Calculated properties

r2SCAN+U shifted to the HSE06 gap run on manganese titanium oxide Mn2Ti2O7 in C2/m finished: theoretical onset–gap separation (E_onset − E_gap) = 0.49 eV, optical absorption edge at 10 μm⁻¹ (direct transitions only) = 2.10 eV, ideal solar conversion efficiency of a 0.5 micron thick PV cell without phonon-assisted absorption = 14.9 %
r2SCAN run on scandium gallium silicide Sc5Ga2Si in I4/mcm finished: average partial charge on scandium by Bader partitioning = 1.35 e, average partial charge on gallium by Bader partitioning = -2.00 e, average partial charge on silicon by Bader partitioning = -2.50 e
r2SCAN with spin–orbit coupling run on CsMn(CO3)2 in P-1 finished: magnetic anisotropy constant K = 0.74 MJ/m³, anisotropy energy E_ani = 0.65 meV per magnetic atom
r2SCAN+DMFT at 600 K run on LiNi3O4 in Pm-3m, double counting: following, bands: r2scan, kelvin: 600 finished: relative change in ρ at one-tenth of the assumed scattering rate = 6 %, κ_el (DMFT, PM phase, T = 600 K) = 4.0 W/(m·K)
HSE06 with spin–orbit coupling run on Ruddlesden-Popper Ba3Zr2S7 in I4/mmm, p-type carriers finished: Seebeck coefficient S at T = 600 K and doping concentration 1e+18 cm⁻³ = 692 μV/K, Seebeck coefficient S at T = 600 K and doping concentration 1e+19 cm⁻³ = 494 μV/K, Seebeck coefficient S at T = 600 K and doping concentration 1e+20 cm⁻³ = 303 μV/K, Seebeck coefficient S at T = 600 K and doping concentration 1e+21 cm⁻³ = 152 μV/K
r2SCAN+rVV10 run on C14H10CuN6O4 in Cc finished: bandgap pressure coefficient α_P = -18.0 meV/GPa, theoretical hydrostatic deformation potential of the gap (dE_g/dlnV) = 0.37 eV, theoretical direct-gap volume deformation potential a_V = 0.37 eV, K = 20.4 GPa
HSE06+BSE run on Sr2ScNbO6 in I4/m finished: binding energy of the first direct exciton = 0.610 eV, refractive index at λ = 589 nm from the Bethe–Salpeter equation = 2.259
r2SCAN shifted to the HSE06 gap run on Rb2IrO2F4 in C2/m finished: theoretical onset–gap separation (E_onset − E_gap) = 0.06 eV, optical absorption edge at 10 μm⁻¹ (direct transitions only) = 1.87 eV, direct contribution to the absorption coefficient at 589 nm = 0.30 per μm, ideal solar conversion efficiency of a 0.5 micron thick PV cell without phonon-assisted absorption = 8.4 %
r2SCAN run on BaSr2CaIn4 in R-3m finished: bare plasma frequency ω_pl = 3.96 eV, r.m.s. Fermi speed = 6.33 ×10⁵ m/s, ρλ = 21.7 ×10⁻¹⁶ Ω m², min. plasma freq. = 3.93 eV, maximum Drude plasma frequency = 4.03 eV, product of resistivity and electron mean free path along the most favourable axis = 21.3 ×10⁻¹⁶ Ω m²
r2SCAN run on Ni7P3 in R-3 finished: V/N = 11.2 Å3/atom
PBEsol run on Mg-Ag-Hg compound Mg2AgHg3 in R-3m finished: V/N = 21.3 Å3/atom
r2SCAN run on barium copper gold arsenide Ba4CuAuAs2 in P4/mmm finished: theoretical direct band gap = 0.933 eV